Calculated properties

* Ni2Co3Pd (space group P-6m2): LDA+SOC (remark: another spin order may be lower) magnetic moment 6.7 μB per formula unit
* Ba3SbO (space group Pm-3m): r2SCAN+rVV10 magnetic moment 0.00 μB per formula unit
* Ca1 H4 Ni1 (space group Cmcm): r²SCAN magnetic moment 0.00 μB per formula unit
* O5 Sc1 Si1 Y1 (space group C2/c): r²SCAN magnetic moment 0.00 μB per formula unit
* Cs4 O4 Rh1 (space group C2/m): PBEsol+SOC (remark: another spin order may be lower) magnetic moment 2.98 μB per formula unit
* La3 Li1 O12 Sb2 Sr1 Zn1 (space group P1): r²SCAN magnetic moment 0.00 μB per formula unit
* AuHf23N12 (space group Pmm2): r²SCAN magnetic moment 0.00 μB per formula unit
* Be1 Ge1 Th1 (space group P63/mmc): r2SCAN+rVV10 magnetic moment 0.00 μB per formula unit
* As1 Na1 Zn1 (space group P4/nmm): r²SCAN magnetic moment 0.00 μB per formula unit
* Ag1 Cd1 Ta1 Ti2 (space group I4mm): r²SCAN magnetic moment 0.00 μB per formula unit
* EuB2O3F2 (space group P21/c): r²SCAN (remark: the magnetic order is undecided) magnetic moment 7.00 μB per formula unit
* Mg1 Pt1 (space group Pm-3m): r²SCAN magnetic moment 0.00 μB per formula unit
* Ca3NiN2O (space group P4/mmm): GGA-PBEsol (remark: not the ground state) magnetic moment 1.74 μB per formula unit
* Sr2CaMoO6 (space group P21/c): GGA-PBE magnetic moment 0.00 μB per formula unit
* vanadyl molybdate (space group P4/n): HSE06+D3 magnetic moment 0.00 μB per formula unit
* Co2 Fe1 Ni4 Pd1 (space group P-4m2): optPBE-vdW (remark: another spin order may be lower) magnetic moment 8.80 μB per formula unit